Simulation summary

Formula, Symmetry, Theory, Result
ScSiBi₄, C2/m, r2SCAN+rVV10, unit cell volume (Z = 24) 4317 Å³
Pr₄AsSe₃, I4/mmm, r2SCAN+rVV10, unit-cell volume 436.0 Å³; number of formula units Z 2
WP, I4₁md, PET-OMAD-S (machine-learned potential), unit cell volume (8 atoms) 114.3 Å³
ScCu2InO4, P-3m1, GGA-PBEsol, unit cell volume 105.1 Å³; number of formula units Z 1; volume per atom 13.13 Å³
ordered CdSe₀.₂₅Te₀.₇₅, R3m, PET-OMat-S+D3(BJ) (machine-learned potential), unit cell volume (hexagonal axes) 795.3 Å³; number of atoms in the cell 24
Cu2ZnSnSeTe3, Ama2, PET-OMat-S (machine-learned potential), conventional cell volume (Z = 4) 897.1 Å³; volume per atom 28.04 Å³
Zr5Os4, I-43m, r²SCAN, unit cell volume 2291 Å³; number of formula units Z 14
InKBr₃, R3, HSE, volume of the unit cell (hexagonal axes) 1127 Å³; number of atoms in the cell 30
CdMg₂CaO₄, Cmmm, r2SCAN+D3(BJ)-ATM, volume of the unit cell (Z = 2) 185.0 Å³
Bi₃Sc₆Te₂S, C2/m, GGA-PBEsol, conventional cell volume 573.6 Å³; number of formula units Z 2
TaCu2Al3, P4/mmm, PET-OMat-S (machine-learned potential), volume of the conventional unit cell 86.61 Å³; number of formula units Z 1
Al₄Mg₁₉Ba₆, F4̄3m, r²SCAN, volume of the unit cell 3305 Å³; number of formula units Z 4